Calculated properties

Compound, Space group, Functional, Energy of formation [eV per atom]
Sr3Zn2O4Cl2, I4/mmm, r²SCAN, -2.4